1. hexagonal GdCu2Zn3 in P6/mmm: r²SCAN electrons per atom (filled shells, Zn 3d) 10, band centre from the Fermi level (filled shells, Zn 3d) -7.46 eV
2. tetragonal TiFeRuGa in I-4m2: r²SCAN electrons per atom (filled shells, Ti 3d) 2.8, band centre from the Fermi level (filled shells, Ti 3d) -2.19 eV, electrons per atom (filled shells, Fe 3d) 6.8, band centre from the Fermi level (filled shells, Fe 3d) -2.09 eV, electrons per atom (filled shells, Ru 4d) 7.5, band centre from the Fermi level (filled shells, Ru 4d) -2.57 eV
3. monoclinic BiCrAsO6 in C2: r²SCAN+U electrons per atom (filled shells, Bi 6s) 1.8, band centre from the valence band top (filled shells, Bi 6s) -8.44 eV, electrons per atom (filled shells, Bi 6p) 1.2, band centre from the valence band top (filled shells, Bi 6p) -4.52 eV, electrons per atom (filled shells, Cr 3d) 3.9, band centre from the valence band top (filled shells, Cr 3d) -3.11 eV
4. triclinic Hg2NpO4 in P-1: r²SCAN+rVV10 electrons per atom (filled shells, O 2p) 4.6, band centre from the valence band top (filled shells, O 2p) -3.00 eV
5. tetragonal WPdPt14 in P4/mmm: r²SCAN electrons per atom (filled shells, W 5d) 4.7, band centre from the Fermi level (filled shells, W 5d) -3.96 eV, electrons per atom (filled shells, Pd 4d) 9.2, band centre from the Fermi level (filled shells, Pd 4d) -2.88 eV, electrons per atom (filled shells, Pt 5d) 8.9, band centre from the Fermi level (filled shells, Pt 5d) -3.49 eV
6. rhombohedral Sr4N2IF in R-3m: r²SCAN electrons per atom (filled shells, N 2p) 4.9, band centre from the valence band top (filled shells, N 2p) -0.31 eV, electrons per atom (filled shells, I 5p) 5.7, band centre from the valence band top (filled shells, I 5p) -3.16 eV, electrons per atom (filled shells, F 2p) 5.8, band centre from the valence band top (filled shells, F 2p) -5.89 eV
7. cubic LaMgAgAu in F-43m: r²SCAN electrons per atom (filled shells, La 5d) 2.8, band centre from the Fermi level (filled shells, La 5d) -2.20 eV, electrons per atom (filled shells, La 4f) 0.2, band centre from the Fermi level (filled shells, La 4f) -2.48 eV, electrons per atom (filled shells, Ag 4d) 9.8, band centre from the Fermi level (filled shells, Ag 4d) -5.09 eV
8. tetragonal Sr2MgZn3In4 in P-4m2: r²SCAN electrons per atom (filled shells, Zn 3d) 10, band centre from the Fermi level (filled shells, Zn 3d) -7.39 eV, electrons per atom (filled shells, In 5s) 1.5, band centre from the Fermi level (filled shells, In 5s) -5.51 eV, electrons per atom (filled shells, In 5p) 3.1, band centre from the Fermi level (filled shells, In 5p) -2.12 eV